Simulation summary

CsBi5Fe6O17 in C2, no. 5 | r2SCAN+rVV10 | magnetisation μ₀M with spins free to rotate: 0.00 T | ΔE = E(FM) − E(lowest order, noncollinear included): 271 meV per magnetic atom